Computed values

crystal & space group & functional & result \\
\hline
hexagonal YAl$_3$ & P6$_3$/mmc & r2SCAN & nearest neighbours (Al–Al) 2.73 Å; nearest neighbours (Y–Al) 2.96 Å \\
tetragonal YbZn$_{11}$ & I4$_1$/amd & r2SCAN & nearest neighbours (Zn–Zn) 2.54 Å; nearest neighbours (Yb–Zn) 3.22 Å \\